Simulation summary

Task: estimate the r²SCAN result for YSiF7 (space group P21).
Answer: maximum phonon frequency 849 cm⁻¹, maximum longitudinal phonon frequency at the Gamma point 849 cm⁻¹, phonon band centre 358 cm⁻¹, Debye temperature θ$_D$ from the average phonon frequency 687 K, max. phononic bandgap width 86 cm⁻¹ and ZPE 66.6 meV/atom

Q: What does r²SCAN give for Na$_2$PtC$_2$ (space group P$\bar{3}$m1, #164)?
A: The maximum phonon frequency is 1862 cm⁻¹, the phonon band centre is 345 cm⁻¹, the Debye temperature θ$_D$ from the average phonon frequency is 662 K, the max. phononic bandgap width is 1144 cm⁻¹, the ZPE is 64.2 meV/atom and the specific heat c$_v$ at 298 K is 0.382 J g⁻¹ K⁻¹.

Q: What does r²SCAN give for HfZrO$_4$ (space group I4$_1$/a, #88)?
A: The maximum phonon frequency is 735 cm⁻¹, the maximum longitudinal phonon frequency at the Gamma point is 735 cm⁻¹, the phonon band centre is 363 cm⁻¹, the Debye temperature θ$_D$ from the average phonon frequency is 696 K, the max. phononic bandgap width is 0 cm⁻¹ and the ZPE is 67.5 meV/atom.

Task: estimate the r2SCAN+rVV10 result for MnTi$_2$S$_6$ (space group C2/m, #12) (remark: has imaginary modes; may be too low, without LO-TO splitting).
Answer: maximum phonon frequency 393 cm⁻¹